With DFT (PBEsol), we obtain for InGaO3 in R3c a cell volume V (hexagonal axes) of 330.9 Å³ and a number of atoms in the cell of 30.

With PET-OMat-S (machine-learned potential), we obtain for monoclinic InGeP in Cm a cell volume of 259.5 Å³, a number of atoms in the cell of 12 and a volume per atom of 21.63 Å³.

With DFT (PBEsol), we obtain for tetragonal SrCu2Si2 in I4/mmm a unit cell volume (Z = 2) of 168.8 Å³.

With DFT (r2SCAN), we obtain for rhombohedral RhPt3Al3Si in R3 a cell volume (hexagonal axes, Z = 3) of 338.9 Å³.

With DFT (r2SCAN), we obtain for monoclinic GeN in C2/m a unit-cell volume (16 atoms) of 223.8 Å³.

Calculations on cubic Ba2NiUO6 in Fm-3m with DFT (r2SCAN) yield a unit cell volume (40 atoms) of 578.4 Å³.

Calculations on Co4RhNiAl6 in Imm2 with hybrid DFT (HSE06) (remark: doubtful) yield a unit cell volume (24 atoms) of 291.2 Å³.

Calculations on cubic LiTaIrAl in F-43m with DFT-LDA yield a unit cell volume (16 atoms) of 222.3 Å³ and a volume per atom of 13.89 Å³.

With hybrid DFT (HSE06), we obtain for tetragonal TmAu2 in I4/mmm a cell volume of 120.5 Å³ and a number of formula units Z of 2.

With r²SCAN+D3, we obtain for monoclinic phosphorus pentaselenide in P21/c a conventional cell volume (28 atoms) of 750.7 Å³.

With DFT (PBEsol), we obtain for fct iron platinum a unit-cell volume of 26.80 Å³ and a number of formula units Z of 1.

With DFT (PBEsol), we obtain for Sr2HfTiO6 in I4/m a cell volume V (20 atoms) of 252.5 Å³.

With DFT (PBEsol), we obtain for cubic CrAl in Fd-3m a unit cell volume (Z = 8) of 202.5 Å³.

Calculations on tetragonal Hf2Ir2GeSe in P-4m2 with r²SCAN+rVV10 yield a unit cell volume (6 atoms) of 113.7 Å³.

Calculations on D022 WNi3 with DFT (r2SCAN) yield a volume of the unit cell of 92.72 Å³ and a number of atoms in the cell of 8.

With DFT (PBE), we obtain for Fe2CoNi2 in Imm2 a conventional cell volume (10 atoms) of 112.4 Å³ and a volume per atom of 11.24 Å³.